DFT results

Within HSE06, the (001) surface plane of ZrNiGe (space group Pnma) (7.3 Å thin film) is found to have a density of states N(E) averaged over approximately EF ± 0.2 eV of 0.451 states/eV per atom.
Pb₂TaO₄ (space group I4/mmm) (at 2 GPa) was studied in r2SCAN, where its density of states N(E) averaged over approximately EF ± 0.2 eV equals 0.383 states/eV per atom.
The (001) surface of VCr2Pt8 (space group Immm) (17.3 Å film) was studied in vdW-DF2, where its density of states N(E) averaged over approximately EF ± 0.2 eV equals 0.837 states/eV per atom, its DOS spin polarization near EF equals 28.04 % and its largest local magnetic moment (spin contribution) equals 2.945 μ_B.
Within HSE06, HfSiGe₂ (space group Amm2) is found to have a density of states N(E) averaged over approximately EF ± 0.2 eV of 0.346 states/eV per atom.
Within r2SCAN+D3(BJ), Cu₂RhBr₆ (space group R3̄) is found to have a density of states N(E) averaged over approximately EF ± 0.2 eV of 0.781 states/eV per atom, a DOS spin polarization near EF of -99.03 % and a largest local magnetic moment (spin contribution) of 0.300 μ_B.
Within HSEsol+SOC, Sn₄CGe₃ (space group P4̄m2) is found to have a density of states N(E) averaged over approximately EF ± 0.2 eV of 0.048 states/eV per atom.
Ba2ZnCd (space group P4/mmm) (on the lattice of Ba2ZnIn) was studied in HSE06, where its density of states N(E) averaged over approximately EF ± 0.2 eV equals 0.683 states/eV per atom and its Fermi velocity averaged over the Fermi surface equals 6.233 10⁵ m/s.
Within PBEsol, A15 V3Ge (space group Pm-3n) (+1% uniaxial strain along [110]) is found to have a density of states N(E) averaged over approximately EF ± 0.2 eV of 1.524 states/eV per atom, an elastic strain energy of 0.000 meV per atom and a σ_uniaxial (tensile > 0) of 1.095 GPa.
Within HSE06, Y₃PdAg₂ (space group P4/mmm) is found to have a density of states N(E) averaged over approximately EF ± 0.2 eV of 0.646 states/eV per atom.
Within r2SCAN, AgCu₂SbSe₄ (space group I4̄2m) is found to have a density of states N(E) averaged over approximately EF ± 0.2 eV of 0.098 states/eV per atom.
Within r2SCAN+rVV10, PtB (space group R-3m) is found to have a density of states N(E) averaged over approximately EF ± 0.2 eV of 0.170 states/eV per atom and a Fermi velocity averaged over the Fermi surface of 4.148 10⁵ m/s.
Within vdW-DF-cx, the (110) surface plane of L21 NbNi₂Ga (8.4 Å thin film) is found to have a density of states N(E) averaged over approximately EF ± 0.2 eV of 0.783 states/eV per atom.
Within SCAN, Pt₂AgGa₂ (space group P3̄m1) is found to have a density of states N(E) averaged over approximately EF ± 0.2 eV of 0.329 states/eV per atom.
IrPdMg₂ (space group Fm3̄m) was studied in r2SCAN, where its density of states N(E) averaged over approximately EF ± 0.2 eV equals 0.328 states/eV per atom, its Fermi velocity averaged over the Fermi surface equals 8.060 10⁵ m/s, its intraband plasma frequency ωp (isotropic average) equals 6.559 eV and its (ρλ)_avg over directions equals 10.39 10⁻¹⁶ Ω m².
Within v2-sregTM, NiAs-type ScTe (uniaxial strain ε = -1% along [11̄00]) is found to have a density of states N(E) averaged over approximately EF ± 0.2 eV of 0.810 states/eV per atom and a Fermi velocity averaged over the Fermi surface of 2.972 10⁵ m/s.
The (112̄0) surface plane of SrPdP (space group P6₃/mmc) (10.2 Å thin film) was studied in PBEsol, where its density of states N(E) averaged over approximately EF ± 0.2 eV equals 0.701 states/eV per atom.